DFT results

formula  symmetry  system  method  total magnetization for charge state q = +1 [Bohr magnetons]
zinc-blende CdTe  F-43m  Br on Te's site  HSE  0